DFT results

We ran MACE-MPA-0 (machine-learned potential) on In3AlGaSb5 (Cm) and found that its unit cell volume is 668.4 Å³ and its number of formula units Z is 2. When Pt4NiCu3 (P4/mmm) is calculated with DFT (r2SCAN), the unit cell volume is 107.1 Å³, the number of atoms in the cell is 8 and the volume per atom is 13.39 Å³. We ran r2SCANh on GeWO4 (Pna21) and found that its unit-cell volume is 314.9 Å³ and its number of formula units Z is 4. We ran DFT (r2SCAN) on BaLaAl4 (P-3m1) and found that its cell volume V (12 atoms) is 290.0 Å³. When C10H13NO2S (P-1) is calculated with r2SCAN+rVV10, the volume of the unit cell (Z = 2) is 501.7 Å³ and the volume per atom is 9.290 Å³. When Ca2PdSi (P2_1/m) is calculated with DFT (r2SCAN), the unit cell volume (8 atoms) is 197.4 Å³ and the volume per atom is 24.68 Å³. We ran DFT (r2SCAN) on Ca5Mg6 (C2/m) and found that its unit cell volume is 674.3 Å³, its number of formula units Z is 2 and its volume per atom is 30.65 Å³. We ran DFT (r2SCAN) on MnFe14Ge (Cmmm) and found that its unit cell volume (Z = 2) is 381.1 Å³. When HfAuZn2 (P4/mmm) is calculated with DFT (r2SCAN), the unit-cell volume is 67.68 Å³ and the number of atoms in the cell is 4. When WMoS2Te2 (P-6m2) is calculated with PET-OMat-S+D3(BJ) (machine-learned potential), the unit cell volume is 123.2 Å³ and the number of formula units Z is 1. When MoSTe (P-3m1) is calculated with DFT (LDA), the cell volume (6 atoms) is 122.3 Å³. We ran rVV10 on Mo4S3Se3Te2 (P3m1) and found that its cell volume V is 255.2 Å³ and its number of formula units Z is 1. When ordered In0.8Al0.2P0.8As0.2 (R3m) is calculated with DFT (r2SCAN), the volume of the conventional unit cell (hexagonal axes) is 754.2 Å³, the number of atoms in the cell is 30 and the volume per atom is 25.14 Å³. When TiSn2 (I4/mcm) is calculated with PET-OMat-S (machine-learned potential), the conventional cell volume (12 atoms) is 273.8 Å³. We ran PET-OMat-S (machine-learned potential) on La2NiZnSi2 (Pmm2) and found that its cell volume V (Z = 1) is 129.4 Å³. We ran DFT-PBE on Sr2TiBiO6 (P4/mmm) and found that its unit cell volume is 145.2 Å³, its number of atoms in the cell is 10 and its volume per atom is 14.52 Å³. We ran PET-OMat-S (machine-learned potential) on PbGeSi14 (P-4m2) and found that its unit cell volume is 345.4 Å³, its number of atoms in the cell is 16 and its volume per atom is 21.59 Å³. When In2C3N6 (R32) is calculated with hybrid DFT (HSE06), the unit cell volume (hexagonal axes) is 475.6 Å³, the number of atoms in the cell is 33 and the volume per atom is 14.41 Å³. When ScV2N (Cmmm) is calculated with r2SCAN+SOC, the cell volume (Z = 2) is 105.0 Å³. When Pt2Cu3Ga8 (Cmmm) is calculated with DFT (r2SCAN), the cell volume (Z = 2) is 412.9 Å³. We ran rev-vdW-DF2 on boron nitride (Fmm2) and found that its cell volume V (Z = 4) is 72.11 Å³. When HgMgSe2 (R3m) is calculated with DFT (LDA), the volume of the unit cell (hexagonal axes) is 319.1 Å³ and the number of formula units Z is 3. We ran WC on MnPd2 (C2/m) (remark: not the ground state) and found that its volume of the conventional unit cell (12 atoms) is 174.5 Å³. We ran DFT-PBE on hafnium disilicide (I4/mmm) and found that its unit cell volume is 96.89 Å³, its number of formula units Z is 2 and its volume per atom is 16.15 Å³.